DFT results

- Mg2La [P63/mmc]: r2SCAN superconducting pairing gap 0.53 meV, relative width of the superconducting gap distribution 23 %, London magnetic penetration depth 110 nm, SC coherence length (ξ) 56 nm, Sommerfeld constant γ including the electron-phonon factor (1 + λ) 13 mJ/(K² mol of formula units), electronic density of states N(EF) for both spin directions 0.99 per eV per atom [experimental value: Mg2La (Fd-3m): Sommerfeld coefficient = 12.69 mJ/(mol K²)]
- Sc6Ir3RuTl2 [I4mm]: PBEsol+DMFT linear specific heat coefficient γ 9.54 mJ/(mol K²)
- RhNiHf2 [P21/m]: r2SCAN energy above the ground-state hull 30 meV atom⁻¹, atomisation energy per atom 6.40 eV/atom, D(EF) 0.61 per eV per atom, bare electronic specific heat coefficient γ 5.76 mJ/(mol K²), calculated density 12.76 g cm⁻³, formation energy E_f calculated with spin–orbit coupling (SOC) -0.700 eV/atom
- Ti3ON [R3c]: a learned potential, harmonic, on a structure that the potential relaxed and DFT didn't edge ratio ν_high/ν_low of the lowest-lying vibrational band gap predicted by an ML potential (1 for a gapless spectrum) 1.19, zero-point energy from a machine-learned potential 68.7 meV atom⁻¹, MLIP vibrational entropy S_vib at 298 K 81.5 J/(mol K)